Q: What does r2SCAN give for InO2Sn (R-3m)?
A: The volume of the unit cell (hexagonal axes, 12 atoms) is 189.5 Å³.

Q: What does r2SCAN give for SnGe2SiO8 (P-4)?
A: The volume of the unit cell (12 atoms) is 201.7 Å³ and the volume per atom is 16.81 Å³.

Task: estimate the LAK result for GeSe4Ti (Cmmm).
Answer: volume of the unit cell (Z = 2) 290.1 Å³

Task: estimate the r2SCAN result for F7Na2RhZn (Imma).
Answer: volume of the unit cell (Z = 4) 558.8 Å³

Task: estimate the PET-OMAD-S (machine-learned potential) result for Cd2Mg4Se5Te (P1).
Answer: volume of the unit cell 334.3 Å³ and number of atoms in the cell 12

Task: estimate the r2SCAN result for FeGe2LaRu (I-4m2).
Answer: volume of the unit cell 184.5 Å³, number of atoms in the cell 10 and volume per atom 18.45 Å³

Task: estimate the r2SCAN result for Ba2FeN2Ni2 (Cmce).
Answer: volume of the unit cell 557.2 Å³ and number of atoms in the cell 28

Task: estimate the MACE-MPA-0 (machine-learned potential) result for Cu5Sc (F-43m).
Answer: volume of the unit cell 329.0 Å³, number of formula units Z 4 and volume per atom 13.71 Å³

Q: What does PBE give for Zr3Pd2Si3 (Cmcm)?
A: The volume of the unit cell (32 atoms) is 545.0 Å³.

Task: estimate the mBEEF result for Sc2Se2Te (Immm).
Answer: volume of the unit cell 276.8 Å³, number of formula units Z 2 and volume per atom 27.68 Å³

Task: estimate the PBE+U result for Ca3CrFO4 (I4/mcm).
Answer: volume of the unit cell (36 atoms) 469.8 Å³

Task: estimate the RPBE result for Cs2CuNbSe4 (Fddd).
Answer: volume of the unit cell 2518 Å³, number of atoms in the cell 64 and volume per atom 39.34 Å³